Formula, Symmetry, Method, Result
intermetallic ZrNbAl6, P4/mmm, r²SCAN, unscreened Drude plasma energy 2.97 eV; minimum unscreened ħω_p over polarizations 2.57 eV; energy of the lowest plasmon mode 16.89 eV; absorptance averaged over the solar spectrum in the opaque limit 49 %; daylight transmission at 10 nm thickness 19 %; spectral width of the hyperbolic regime 0.00 eV
Mg4Au2Ga3, P-1, r²SCAN, unscreened Drude plasma energy 5.73 eV; minimum unscreened ħω_p over polarizations 5.02 eV; energy of the lowest plasmon mode 12.39 eV; −ε1/ε2 at 633 nm 0.65; absorptance averaged over the solar spectrum in the opaque limit 25 %; daylight transmission at 10 nm thickness 16 %
intermetallic Ir2In3, Immm, r²SCAN, unscreened Drude plasma energy 5.01 eV; minimum unscreened ħω_p over polarizations 4.36 eV; energy of the lowest plasmon mode 13.53 eV; −ε1/ε2 at 633 nm 0.34; absorptance averaged over the solar spectrum in the opaque limit 44 %; daylight transmission at 10 nm thickness 45 %
intermetallic Ir2CrAl, P4/mmm, r²SCAN, unscreened Drude plasma energy 4.34 eV; minimum unscreened ħω_p over polarizations 3.70 eV; energy of the lowest plasmon mode 17.80 eV; absorptance averaged over the solar spectrum in the opaque limit 42 %; daylight transmission at 10 nm thickness 19 %; spectral width of the hyperbolic regime 0.00 eV
intermetallic LaMgGa3, Cmcm, r²SCAN, unscreened Drude plasma energy 3.75 eV; minimum unscreened ħω_p over polarizations 2.54 eV; energy of the lowest plasmon mode 13.33 eV; absorptance averaged over the solar spectrum in the opaque limit 46 %; daylight transmission at 10 nm thickness 24 %; spectral width of the hyperbolic regime 0.00 eV
La4CoBi, C2/m, r²SCAN, unscreened Drude plasma energy 2.21 eV; minimum unscreened ħω_p over polarizations 1.54 eV; energy of the lowest plasmon mode 10.79 eV; −ε1/ε2 at 633 nm 0.05; absorptance averaged over the solar spectrum in the opaque limit 44 %; daylight transmission at 10 nm thickness 27 %
intermetallic CaMg5Pd2, Immm, r²SCAN, unscreened Drude plasma energy 5.80 eV; minimum unscreened ħω_p over polarizations 5.53 eV; energy of the lowest plasmon mode 9.61 eV; −ε1/ε2 at 633 nm 2.1; absorptance averaged over the solar spectrum in the opaque limit 19 %; daylight transmission at 10 nm thickness 43 %
barium magnesium silver germanide Ba2MgAg4Ge3, P-4m2, r²SCAN, unscreened Drude plasma energy 3.84 eV; minimum unscreened ħω_p over polarizations 2.94 eV; energy of the lowest plasmon mode 11.11 eV; −ε1/ε2 at 633 nm 0.36; absorptance averaged over the solar spectrum in the opaque limit 43 %; daylight transmission at 10 nm thickness 37 %
intermetallic MgPd4Ga2Al, R-3m, r²SCAN, unscreened Drude plasma energy 7.03 eV; minimum unscreened ħω_p over polarizations 5.95 eV; energy of the lowest plasmon mode 2.53 eV; extent of the optically clear region above the plasmon energy 0.00 eV; −ε1/ε2 at 633 nm 3.3; absorptance averaged over the solar spectrum in the opaque limit 25 %
platinum selenide PtSe4, P2_1/c, r2SCAN+rVV10, "unscreened Drude plasma energy 1.60 eV; minimum unscreened ħω_p over polarizations 1.40 eV; absorptance averaged over the solar spectrum in the opaque limit 56 %; daylight transmission at 10 nm thickness 22 %; spectral width of the hyperbolic regime 0.00 eV; mean ε2 over 800–2500 nm (interband only, no Drude term) 11"
Ba3 P2 Pd9 Sb1, P-3m1, r²SCAN, unscreened Drude plasma energy 1.66 eV; minimum unscreened ħω_p over polarizations 1.29 eV; energy of the lowest plasmon mode 10.15 eV; absorptance averaged over the solar spectrum in the opaque limit 56 %; daylight transmission at 10 nm thickness 40 %; spectral width of the hyperbolic regime 0.00 eV
SrZn2GaAl, I4mm, r²SCAN, unscreened Drude plasma energy 6.03 eV; minimum unscreened ħω_p over polarizations 5.75 eV; energy of the lowest plasmon mode 12.22 eV; absorptance averaged over the solar spectrum in the opaque limit 38 %; daylight transmission at 10 nm thickness 22 %; spectral width of the hyperbolic regime 0.00 eV
YNiIn2, Cmcm, r²SCAN, unscreened Drude plasma energy 3.75 eV; minimum unscreened ħω_p over polarizations 3.20 eV; energy of the lowest plasmon mode 12.68 eV; −ε1/ε2 at 633 nm 0.02; absorptance averaged over the solar spectrum in the opaque limit 45 %; daylight transmission at 10 nm thickness 27 %
intermetallic LaMgZn17, R3m, r²SCAN, unscreened Drude plasma energy 3.98 eV; minimum unscreened ħω_p over polarizations 3.73 eV; energy of the lowest plasmon mode 12.28 eV; −ε1/ε2 at 633 nm 0.45; absorptance averaged over the solar spectrum in the opaque limit 26 %; daylight transmission at 10 nm thickness 10 %
intermetallic TiV2Ru, Immm, r²SCAN, unscreened Drude plasma energy 5.28 eV; minimum unscreened ħω_p over polarizations 4.35 eV; energy of the lowest plasmon mode 10.49 eV; absorptance averaged over the solar spectrum in the opaque limit 39 %; daylight transmission at 10 nm thickness 12 %; spectral width of the hyperbolic regime 0.00 eV
yttrium vanadium germanide YV6Ge6, P6/mmm, r²SCAN, unscreened Drude plasma energy 2.33 eV; minimum unscreened ħω_p over polarizations 1.33 eV; energy of the lowest plasmon mode 18.91 eV; absorptance averaged over the solar spectrum in the opaque limit 46 %; daylight transmission at 10 nm thickness 27 %; spectral width of the hyperbolic regime 0.00 eV